With r2SCAN, we obtain for LaMgAgGe₂ (I4̄m2) a mean Bader basin volume V_Bader of La of 23.7 Å3, a mean Bader basin volume V_Bader of Mg of 6.5 Å3, a mean Bader basin volume V_Bader of Ag of 23.5 Å3 and a mean Bader basin volume V_Bader of Ge of 26.9 Å3.
With r2SCAN, we obtain for Ag2TiSiO5 (P4/nmm) a mean Bader basin volume V_Bader of Ag of 18.1 Å3, a mean Bader basin volume V_Bader of Ti of 7.7 Å3, a mean Bader basin volume V_Bader of Si of 2.8 Å3 and a mean Bader basin volume V_Bader of O of 13.6 Å3.
With r2SCAN, we obtain for MnNi₁₂Sn₃ (P4/mmm) a mean Bader basin volume V_Bader of Mn of 10.2 Å3, a mean Bader basin volume V_Bader of Ni of 11.8 Å3 and a mean Bader basin volume V_Bader of Sn of 14.7 Å3.
With r2SCAN+rVV10, we obtain for PuB₂O₆ (C2) a mean Bader basin volume V_Bader of Pu of 14.2 Å3, a mean Bader basin volume V_Bader of B of 1.5 Å3 and a mean Bader basin volume V_Bader of O of 15.9 Å3.
Calculations on Y₄CoZn₃ (P4/mmm) with r2SCAN yield a mean Bader basin volume V_Bader of Y of 17.2 Å3, a mean Bader basin volume V_Bader of Co of 25.3 Å3 and a mean Bader basin volume V_Bader of Zn of 27.0 Å3.
Calculations on Au₅Zn₅Al (P1̄) with r2SCAN yield a mean Bader basin volume V_Bader of Au of 21.5 Å3, a mean Bader basin volume V_Bader of Zn of 13.0 Å3 and a mean Bader basin volume V_Bader of Al of 7.8 Å3.
Calculations on Ru2Sn3 (Pcca) with r2SCAN yield a mean Bader basin volume V_Bader of Ru of 19.0 Å3 and a mean Bader basin volume V_Bader of Sn of 19.2 Å3.
With r2SCAN, we obtain for LaSF (P6₃/mmc) a mean Bader basin volume V_Bader of La of 20.3 Å3, a mean Bader basin volume V_Bader of S of 35.3 Å3 and a mean Bader basin volume V_Bader of F of 14.9 Å3.